DFT results

Calculations on monoclinic Dy$_{4}$BIBr$_{4}$ (C2/m) with r2SCAN+rVV10 yield an unscreened Drude plasma energy of 2.14 eV, a smallest eigenvalue of the unscreened plasma frequency tensor of 0.85 eV, a lowest-energy plasmon of 1.31 eV, a width of the transparency window above the plasmon of 0.01 eV, a solar absorptivity of the opaque material of 73 % and a T$_{lum}$ (film thickness 10 nm) of 62 %.

Calculations on LaPdSn2 (P21/m) with r2SCAN meta-GGA yield an unscreened Drude plasma energy of 3.99 eV, a smallest eigenvalue of the unscreened plasma frequency tensor of 3.00 eV, a lowest-energy plasmon of 12.36 eV, a solar absorptivity of the opaque material of 47 %, a T$_{lum}$ (film thickness 10 nm) of 27 % and a hyperbolic bandwidth of 0.00 eV.

With r2SCAN meta-GGA, we obtain for rhombohedral Y$_{4}$Mg$_{3}$In (R-3m) an unscreened Drude plasma energy of 2.83 eV, a lowest-energy plasmon of 11.84 eV, a solar absorptivity of the opaque material of 46 %, a T$_{lum}$ (film thickness 10 nm) of 25 %, a hyperbolic bandwidth of 0.00 eV and an average interband contribution to Im(ε) in the 800–2500 nm range of 22.

Calculations on tetragonal Mn$_{3}$Fe (I4/mmm) with r2SCAN meta-GGA yield an unscreened Drude plasma energy of 3.07 eV, a smallest eigenvalue of the unscreened plasma frequency tensor of 2.59 eV, a lowest-energy plasmon of 13.29 eV, a solar absorptivity of the opaque material of 42 %, a T$_{lum}$ (film thickness 10 nm) of 19 % and a hyperbolic bandwidth of 0.00 eV.

With r2SCAN meta-GGA, we obtain for monoclinic Mg$_{4}$Pt$_{2}$Au$_{3}$ (C2/m) an unscreened Drude plasma energy of 6.31 eV, a smallest eigenvalue of the unscreened plasma frequency tensor of 6.05 eV, a Q$_{LSP}$ (−ε′/ε″) at 633 nm of 1.0, a solar absorptivity of the opaque material of 28 %, a T$_{lum}$ (film thickness 10 nm) of 32 % and a hyperbolic bandwidth of 0.00 eV.

Calculations on tetragonal Y$_{2}$Sc$_{2}$Sn$_{2}$O (I4/mmm) with r2SCAN meta-GGA yield an unscreened Drude plasma energy of 2.31 eV, a smallest eigenvalue of the unscreened plasma frequency tensor of 2.11 eV, a lowest-energy plasmon of 13.92 eV, a solar absorptivity of the opaque material of 55 %, a T$_{lum}$ (film thickness 10 nm) of 29 % and a hyperbolic bandwidth of 0.00 eV.

Calculations on Ga3Sn (Fm-3m) with r2SCAN meta-GGA yield an unscreened Drude plasma energy of 11.34 eV, a lowest-energy plasmon of 13.48 eV, a Q$_{LSP}$ (−ε′/ε″) at 633 nm of 2.8, a solar absorptivity of the opaque material of 8 %, a T$_{lum}$ (film thickness 10 nm) of 9 % and an average interband contribution to Im(ε) in the 800–2500 nm range of 51.

Calculations on orthorhombic Mg$_{5}$Rh$_{6}$Te (Cmmm) with r2SCAN meta-GGA yield an unscreened Drude plasma energy of 4.31 eV, a smallest eigenvalue of the unscreened plasma frequency tensor of 4.16 eV, a lowest-energy plasmon of 16.93 eV, a Q$_{LSP}$ (−ε′/ε″) at 633 nm of 0.12, a solar absorptivity of the opaque material of 42 % and a T$_{lum}$ (film thickness 10 nm) of 26 %.

With r2SCAN meta-GGA, we obtain for tetragonal CeCr$_{2}$Si$_{2}$C (P4/mmm) an unscreened Drude plasma energy of 2.70 eV, a smallest eigenvalue of the unscreened plasma frequency tensor of 2.45 eV, a lowest-energy plasmon of 17.03 eV, a solar absorptivity of the opaque material of 48 %, a T$_{lum}$ (film thickness 10 nm) of 29 % and a hyperbolic bandwidth of 0.00 eV.

With r2SCAN meta-GGA, we obtain for Ga3Ge (Pm-3m) an unscreened Drude plasma energy of 12.13 eV, a lowest-energy plasmon of 14.23 eV, a Q$_{LSP}$ (−ε′/ε″) at 633 nm of 2.8, a solar absorptivity of the opaque material of 8 %, a T$_{lum}$ (film thickness 10 nm) of 8 % and an average interband contribution to Im(ε) in the 800–2500 nm range of 58.

Calculations on Pt2GaSi (Pmmn) with r2SCAN meta-GGA yield an unscreened Drude plasma energy of 7.21 eV, a smallest eigenvalue of the unscreened plasma frequency tensor of 5.78 eV, a lowest-energy plasmon of 18.15 eV, a Q$_{LSP}$ (−ε′/ε″) at 633 nm of 0.59, a solar absorptivity of the opaque material of 34 % and a T$_{lum}$ (film thickness 10 nm) of 35 %.

Calculations on YMgIr (Pnma) with r2SCAN meta-GGA yield an unscreened Drude plasma energy of 3.61 eV, a smallest eigenvalue of the unscreened plasma frequency tensor of 3.46 eV, a lowest-energy plasmon of 13.03 eV, a Q$_{LSP}$ (−ε′/ε″) at 633 nm of 0.07, a solar absorptivity of the opaque material of 42 % and a T$_{lum}$ (film thickness 10 nm) of 23 %.

With r2SCAN meta-GGA, we obtain for orthorhombic ErPtGa (Pnma) an unscreened Drude plasma energy of 4.33 eV, a smallest eigenvalue of the unscreened plasma frequency tensor of 3.50 eV, a lowest-energy plasmon of 14.69 eV, a Q$_{LSP}$ (−ε′/ε″) at 633 nm of 0.13, a solar absorptivity of the opaque material of 41 % and a T$_{lum}$ (film thickness 10 nm) of 36 %.

Calculations on hexagonal AgZn$_{15}$ (P-6m2) with r2SCAN meta-GGA yield an unscreened Drude plasma energy of 7.31 eV, a smallest eigenvalue of the unscreened plasma frequency tensor of 6.97 eV, a lowest-energy plasmon of 11.80 eV, a Q$_{LSP}$ (−ε′/ε″) at 633 nm of 0.41, a solar absorptivity of the opaque material of 22 % and a T$_{lum}$ (film thickness 10 nm) of 7 %.

Calculations on Hf2Ni3AuAl2 (P3m1) with r2SCAN meta-GGA yield an unscreened Drude plasma energy of 3.50 eV, a smallest eigenvalue of the unscreened plasma frequency tensor of 1.53 eV, a lowest-energy plasmon of 15.90 eV, a solar absorptivity of the opaque material of 50 %, a T$_{lum}$ (film thickness 10 nm) of 30 % and a hyperbolic bandwidth of 0.11 eV.

With r2SCAN meta-GGA, we obtain for monoclinic Pt$_{2}$Ag$_{7}$Au$_{2}$ (C2/m) an unscreened Drude plasma energy of 5.20 eV, a smallest eigenvalue of the unscreened plasma frequency tensor of 4.78 eV, a Q$_{LSP}$ (−ε′/ε″) at 633 nm of 0.56, a solar absorptivity of the opaque material of 33 %, a T$_{lum}$ (film thickness 10 nm) of 30 % and a hyperbolic bandwidth of 0.00 eV.

With r2SCAN+rVV10, we obtain for tetragonal YAuBi$_{2}$ (P4/nmm) an unscreened Drude plasma energy of 4.71 eV, a smallest eigenvalue of the unscreened plasma frequency tensor of 3.56 eV, a lowest-energy plasmon of 12.65 eV, a Q$_{LSP}$ (−ε′/ε″) at 633 nm of 0.26, a solar absorptivity of the opaque material of 34 % and a T$_{lum}$ (film thickness 10 nm) of 16 %.

Calculations on hexagonal Sc$_{6}$FeS$_{2}$ (P-62m) with r2SCAN meta-GGA yield an unscreened Drude plasma energy of 1.93 eV, a smallest eigenvalue of the unscreened plasma frequency tensor of 1.34 eV, a lowest-energy plasmon of 3.57 eV, a width of the transparency window above the plasmon of 0.00 eV, a solar absorptivity of the opaque material of 48 % and a T$_{lum}$ (film thickness 10 nm) of 31 %.

With r2SCAN meta-GGA, we obtain for tetragonal Ti$_{3}$TaCo$_{2}$ (P4/mmm) an unscreened Drude plasma energy of 3.89 eV, a smallest eigenvalue of the unscreened plasma frequency tensor of 2.72 eV, a lowest-energy plasmon of 17.45 eV, a solar absorptivity of the opaque material of 42 %, a T$_{lum}$ (film thickness 10 nm) of 21 % and a hyperbolic bandwidth of 0.00 eV.

With r2SCAN+rVV10, we obtain for Y2MgSe (R-3m) an unscreened Drude plasma energy of 3.25 eV, a lowest-energy plasmon of 12.70 eV, a solar absorptivity of the opaque material of 49 %, a T$_{lum}$ (film thickness 10 nm) of 32 %, a hyperbolic bandwidth of 0.00 eV and an average interband contribution to Im(ε) in the 800–2500 nm range of 23.

Calculations on tetragonal TiNi$_{2}$Cu (I4/mmm) with r2SCAN meta-GGA yield an unscreened Drude plasma energy of 4.33 eV, a smallest eigenvalue of the unscreened plasma frequency tensor of 3.94 eV, a lowest-energy plasmon of 13.24 eV, an interband absorption edge of 0.46 eV, a solar absorptivity of the opaque material of 43 % and a T$_{lum}$ (film thickness 10 nm) of 15 %.

With r2SCAN meta-GGA, we obtain for BaMg2In (P4/nmm) an unscreened Drude plasma energy of 3.34 eV, a smallest eigenvalue of the unscreened plasma frequency tensor of 2.39 eV, a lowest-energy plasmon of 9.72 eV, a Q$_{LSP}$ (−ε′/ε″) at 633 nm of 0.57, a solar absorptivity of the opaque material of 38 % and a T$_{lum}$ (film thickness 10 nm) of 30 %.

Calculations on rhombohedral Y$_{5}$Sc$_{3}$S$_{8}$ (R-3m) with r2SCAN meta-GGA yield an unscreened Drude plasma energy of 6.05 eV, a lowest-energy plasmon of 2.97 eV, a width of the transparency window above the plasmon of 0.00 eV, a Q$_{LSP}$ (−ε′/ε″) at 633 nm of 3.5, a solar absorptivity of the opaque material of 23 % and a T$_{lum}$ (film thickness 10 nm) of 78 %.

With r2SCAN meta-GGA, we obtain for tetragonal Ba$_{2}$Mg$_{3}$ZnGe$_{4}$ (P-4m2) an unscreened Drude plasma energy of 4.56 eV, a smallest eigenvalue of the unscreened plasma frequency tensor of 0.66 eV, a lowest-energy plasmon of 11.94 eV, a solar absorptivity of the opaque material of 48 %, a T$_{lum}$ (film thickness 10 nm) of 28 % and a hyperbolic bandwidth of 1.02 eV.

Calculations on monoclinic Sc$_{6}$Se$_{5}$ (C2/m) with r2SCAN meta-GGA yield an unscreened Drude plasma energy of 2.26 eV, a smallest eigenvalue of the unscreened plasma frequency tensor of 2.20 eV, a lowest-energy plasmon of 11.98 eV, a Q$_{LSP}$ (−ε′/ε″) at 633 nm of 0.86, a solar absorptivity of the opaque material of 40 % and a T$_{lum}$ (film thickness 10 nm) of 53 %.

Calculations on hexagonal La$_{3}$Ir$_{2}$In$_{3}$ (P-62m) with r2SCAN meta-GGA yield an unscreened Drude plasma energy of 3.59 eV, a smallest eigenvalue of the unscreened plasma frequency tensor of 3.02 eV, a lowest-energy plasmon of 12.31 eV, a Q$_{LSP}$ (−ε′/ε″) at 633 nm of 0.28, a solar absorptivity of the opaque material of 39 % and a T$_{lum}$ (film thickness 10 nm) of 27 %.

Calculations on tetragonal Sc$_{2}$Ir$_{5}$SiB$_{2}$ (P4/mbm) with r2SCAN meta-GGA yield an unscreened Drude plasma energy of 3.32 eV, a smallest eigenvalue of the unscreened plasma frequency tensor of 1.96 eV, a lowest-energy plasmon of 23.03 eV, a solar absorptivity of the opaque material of 50 %, a T$_{lum}$ (film thickness 10 nm) of 22 % and a hyperbolic bandwidth of 0.21 eV.

Calculations on tetragonal Mg$_{5}$Pt$_{3}$ (I4/mcm) with r2SCAN meta-GGA yield an unscreened Drude plasma energy of 4.96 eV, a smallest eigenvalue of the unscreened plasma frequency tensor of 4.82 eV, a lowest-energy plasmon of 8.83 eV, a Q$_{LSP}$ (−ε′/ε″) at 633 nm of 0.86, a solar absorptivity of the opaque material of 30 % and a T$_{lum}$ (film thickness 10 nm) of 35 %.

With r2SCAN meta-GGA, we obtain for NbNiPd (Cmcm) an unscreened Drude plasma energy of 4.77 eV, a smallest eigenvalue of the unscreened plasma frequency tensor of 3.47 eV, a lowest-energy plasmon of 11.20 eV, a solar absorptivity of the opaque material of 40 %, a T$_{lum}$ (film thickness 10 nm) of 16 % and a hyperbolic bandwidth of 0.00 eV.

Calculations on Mg5ZrIr6 (Cmmm) with r2SCAN meta-GGA yield an unscreened Drude plasma energy of 6.64 eV, a smallest eigenvalue of the unscreened plasma frequency tensor of 6.39 eV, a lowest-energy plasmon of 18.47 eV, a Q$_{LSP}$ (−ε′/ε″) at 633 nm of 0.13, a solar absorptivity of the opaque material of 34 % and a T$_{lum}$ (film thickness 10 nm) of 28 %.

With r2SCAN meta-GGA, we obtain for tetragonal Ba$_{2}$PdAu$_{4}$Ga$_{3}$ (P-4m2) an unscreened Drude plasma energy of 4.41 eV, a smallest eigenvalue of the unscreened plasma frequency tensor of 3.32 eV, a lowest-energy plasmon of 9.87 eV, a Q$_{LSP}$ (−ε′/ε″) at 633 nm of 0.52, a solar absorptivity of the opaque material of 35 % and a T$_{lum}$ (film thickness 10 nm) of 31 %.

Calculations on Hf2B3 (Cmcm) with r2SCAN meta-GGA yield an unscreened Drude plasma energy of 4.28 eV, a smallest eigenvalue of the unscreened plasma frequency tensor of 3.78 eV, a lowest-energy plasmon of 22.18 eV, a solar absorptivity of the opaque material of 49 %, a T$_{lum}$ (film thickness 10 nm) of 27 % and a hyperbolic bandwidth of 0.00 eV.